First-principles data

AlPtFe (P6₃/mmc) | DFT (PBEsol) | unit-cell volume: 81.74 Å³ | number of formula units Z: 2
Ba2ZnAl7 (P-4m2) | DFT (PBEsol) | unit-cell volume: 226.2 Å³ | number of formula units Z: 1 | volume per atom: 22.62 Å³